RbSnF3 [R3m, no. 160] | r²SCAN | crystal density: 4.04 g/cm^3 | cohesive energy: 3.95 eV per atom
CaZn2 [Imma, no. 74] | r²SCAN | crystal density: 4.59 g/cm^3 | cohesive energy: 1.99 eV per atom | density of states at the Fermi level: 0.46 per eV per atom
VCoGe [Pnma, no. 62] | r²SCAN | crystal density: 7.81 g/cm^3 | cohesive energy: 4.70 eV per atom
SrLa3AlTe3 [Pm-3m, no. 221] | r²SCAN+rVV10 | crystal density: 5.53 g/cm^3 | E_compound − E_competing phases: 50 meV atom⁻¹ | cohesive energy: 4.73 eV per atom | density of states at the Fermi level: 0.23 per eV per atom
Zn2SiS4 [I-4, no. 82] | PBE | crystal density: 3.30 g/cm^3 | cohesive energy: 3.44 eV per atom
Ga2S3 [R3m] | r²SCAN | crystal density: 3.77 g/cm^3 | E_compound − E_competing phases: 68 meV atom⁻¹ | cohesive energy: 3.65 eV per atom [measured: Ga2S3 (Cc): cohesive energy = 3.92 eV per atom (heats of formation); Ga2S3 (α): density = 3.65 g/cm³]
Sr2VMoO6 [I4/m, no. 87] | r²SCAN+U | crystal density: 5.72 g/cm^3 | E_compound − E_competing phases: 7 meV atom⁻¹
Li4Ge2I7Br [Pm] | r²SCAN | crystal density: 4.32 g/cm^3 | E_compound − E_competing phases: 50 meV atom⁻¹ | cohesive energy: 2.66 eV per atom